Simulation summary

Y4As2Se3 (space group Immm) | r2SCAN+rVV10 | unit-cell volume 481.0 Å³ | number of formula units Z 2 | volume per atom 26.72 Å³
orthorhombic intermetallic Ca2HfTi3Ir4 (space group C222) | PBEsol | volume of the conventional unit cell 392.8 Å³ | number of atoms in the cell 20
β-tin (space group I41/amd) | GFN1-xTB (tight binding) | conventional cell volume 88.94 Å³ | number of atoms in the cell 4 | volume per atom 22.23 Å³
LaIrAl3 (space group I4mm) | r2SCAN | conventional cell volume (10 atoms) 201.7 Å³ | volume per atom 20.17 Å³
tetragonal calcium iridium iron germanide (CaIrFeGe2) (space group I-4m2) | LDA | unit cell volume 163.9 Å³ | number of formula units Z 2
Na2Ca6Mn8Si15H3O42(BO3) (space group P1) | r2SCAN+U | unit cell volume 925.6 Å³ | number of formula units Z 1
ZrPtGa (space group Pnma) | PBE | volume of the conventional unit cell 214.6 Å³ | number of formula units Z 4
TaWC (space group P3m1) | r2SCAN | conventional cell volume (Z = 1) 39.26 Å³
tetragonal rubidium sodium cobalt oxide (RbNaCo2O4) (space group I-4) | r2SCAN | unit cell volume 230.9 Å³ | number of atoms in the cell 16 | volume per atom 14.43 Å³
Hg2Ge2P3Sb (space group C2) | PBEsol | volume of the unit cell 385.6 Å³ | number of formula units Z 2
tetragonal intermetallic BaAuSn3 (space group I4mm) | HISS | volume of the unit cell 282.1 Å³ | number of atoms in the cell 10
trigonal zinc oxide (space group P31m) | HSE06 | volume of the unit cell (46 atoms) 582.8 Å³ | volume per atom 12.67 Å³
Y13Co2 (space group P-1) | r2SCAN | cell volume V (Z = 1) 458.6 Å³
rhombohedral titanium tantalum oxide (TiTaO4) (space group R-3m) | CHGNet 0.3.0 (machine-learned potential) | conventional cell volume (hexagonal axes) 180.2 Å³ | number of atoms in the cell 18
orthorhombic MnGe3S4 (space group Pmmm) | MACE-MPA-0 (machine-learned potential) (remark: not the ground state) | cell volume V 156.4 Å³ | number of formula units Z 1
monoclinic ZrGeSi (space group C2/c) | PET-OMat-S (machine-learned potential) | unit cell volume (12 atoms) 210.7 Å³
monoclinic Li2Ge4Sb5As (space group Cm) | PBEsol | unit cell volume 664.1 Å³ | number of formula units Z 2
galena (lead sulfide) (space group Fm-3m) | r2SCAN+rVV10 | unit cell volume (Z = 4) 209.8 Å³ | volume per atom 26.22 Å³
hexagonal technetium osmium carbide (Tc2OsC) (space group P-6m2) | PBEsol | unit cell volume 47.20 Å³ | number of atoms in the cell 4
tetragonal rubidium fluoride (RbF2) (space group I4/mmm) | HSE06 | volume of the unit cell (6 atoms) 118.1 Å³ | volume per atom 19.69 Å³
antiperovskite Sr3SnO | LDA | unit cell volume (5 atoms) 128.0 Å³ | volume per atom 25.60 Å³
tetragonal hafnium zirconium nitride (Hf2Zr3N5) (space group I4/mmm) | PBE | cell volume V 238.9 Å³ | number of formula units Z 2
cubic IrAsSe (space group P213) | MACE-MPA-0 (machine-learned potential) | conventional cell volume 216.6 Å³ | number of atoms in the cell 12 | volume per atom 18.05 Å³
tetragonal chromium osmium oxide (Cr2OsO6) (space group P42/mnm) | r2SCAN+U | unit cell volume (18 atoms) 182.3 Å³
rhombohedral Hf2CP (space group R3m) | SevenNet-0 (machine-learned potential) | volume of the conventional unit cell (hexagonal axes) 231.8 Å³ | number of formula units Z 3
trigonal barium magnesium nitride (BaMg2N2) (space group P-3m1) | r2SCAN | unit cell volume 78.55 Å³ | number of atoms in the cell 5
orthorhombic indium gallium aluminum antimonide (InGa3Al2Sb6) (space group C222) | Hartree-Fock | volume of the conventional unit cell (Z = 2) 749.3 Å³ | volume per atom 31.22 Å³
tetragonal intermetallic Mn3PdNi4 (space group I4/mmm) | SevenNet-0 (machine-learned potential) (remark: doubtful: it relaxed to a cell whose proportions differ from the given one's by over 8%) | unit cell volume 201.8 Å³ | number of formula units Z 2
tetragonal intermetallic Ti2Ta2NbIr5 (space group P4/mmm) | PBEsol | unit-cell volume 151.9 Å³ | number of formula units Z 1
chalcopyrite lithium gallium telluride (space group I-42d) | PBEsol | volume of the unit cell (16 atoms) 469.7 Å³ | volume per atom 29.35 Å³
orthorhombic intermetallic Y3Pd2Zn9 (space group Immm) | r2SCAN | cell volume V (Z = 2) 487.8 Å³
simple cubic silicon | r2SCAN+rVV10 | unit cell volume (1 atom) 16.10 Å³